We ran r2SCAN on Ba₄Ag₂Zn (I4/mmm) and found that its energy above the ground-state hull is 63 meV/atom, its cohesive energy (E_coh) is 2.35 eV atom⁻¹, its N(E_F) is 1.05 per eV per atom, its Sommerfeld constant without mass enhancement is 17.29 mJ/(mol K²) and its mass density is 5.10 g cm⁻³.
We ran r2SCAN on La₂Pd₃AuAs₄ (P4̄m2) and found that its energy above the ground-state hull is 23 meV/atom, its cohesive energy (E_coh) is 4.44 eV atom⁻¹, its N(E_F) is 0.35 per eV per atom, its Sommerfeld constant without mass enhancement is 8.2 mJ/(mol K²), its mass density is 9.01 g cm⁻³ and its formation energy E_f calculated with spin–orbit coupling (SOC) is -0.932 eV atom⁻¹.